[SCAN] rhombohedral B₅P₃As₂ (R3m): conventional cell volume (hexagonal axes, Z = 3) = 371.6 Å³, volume per atom = 12.39 Å³
[optB88-vdW] tetragonal ZrS (P4/nmm): conventional cell volume (4 atoms) = 72.18 Å³
[PET-OMat-S (machine-learned potential)] tetragonal Zr₂GeSiO₈ (P4̄m2): conventional cell volume (12 atoms) = 298.8 Å³
[DFT (r2SCAN)] Li2InGaO4 (I-4): conventional cell volume = 188.1 Å³, number of formula units Z = 2